{"compound": "Ti4Be3Si3", "space_group": "P21/m", "method": "DFT (r2SCAN)", "cell volume (20 atoms) [Å³]": 260.0}
{"compound": "Cu2O", "space_group": "Pn-3m", "method": "DFT (PBEsol)", "cell volume [Å³]": 75.29, "number of atoms in the cell": 6}
{"compound": "Cs3K2AuSb2", "space_group": "R-3m, rhombohedral", "method": "PET-OMAD-S (machine-learned potential)", "volume of the conventional unit cell (hexagonal axes, 24 atoms) [Å³]": 945.4}
{"compound": "V2W4O17", "space_group": "P1, triclinic", "method": "DFT (r2SCAN)", "unit cell volume (23 atoms) [Å³]": 328.0, "volume per atom [Å³]": 14.26}
{"compound": "CuAu-ordered InGaP2", "space_group": "P-4m2, tetragonal", "method": "PW91", "unit cell volume (4 atoms) [Å³]": 95.90, "volume per atom [Å³]": 23.98}
{"compound": "CuCr2S2Te2", "space_group": "Cm, monoclinic", "method": "MACE-MPA-0 (machine-learned potential)", "conventional cell volume (Z = 4) [Å³]": 586.4}
{"compound": "NaVN2", "space_group": "Fd-3m, cubic", "method": "hybrid DFT (HSE06)", "volume of the conventional unit cell [Å³]": 537.7, "number of atoms in the cell": 32, "volume per atom [Å³]": 16.80}
{"compound": "FeAsTe", "space_group": "P21/c", "method": "DFT (r2SCAN)", "volume of the unit cell (Z = 4) [Å³]": 215.0}
{"compound": "MgTa3O8", "space_group": "Immm, orthorhombic", "method": "DFT (r2SCAN)", "unit-cell volume [Å³]": 276.0, "number of formula units Z": 2}
{"compound": "SrO2", "space_group": "C2/c, monoclinic", "method": "DFT (r2SCAN)", "unit cell volume (12 atoms) [Å³]": 175.6}
{"compound": "In6Ga2Se5S3", "space_group": "Pm, monoclinic", "method": "PBE+D3(BJ)", "unit cell volume (16 atoms) [Å³]": 433.4, "volume per atom [Å³]": 27.08}
{"compound": "Cs4CuAg3Po4", "space_group": "I-42m, tetragonal", "method": "r2SCAN+D3(BJ)-ATM", "cell volume V [Å³]": 878.9, "number of atoms in the cell": 24}